Calculated properties

When Ba<sub>3</sub>Sr<sub>2</sub>Sc<sub>4</sub>NbO<sub>13</sub> (P4/mmm) is calculated with r2SCAN meta-GGA, the E<sub>surf</sub> for the lowest-energy termination of the most easily formed face is 0.44 J/m^2 and the Φ (lowest-energy face, lowest-energy termination) is 1.18 eV.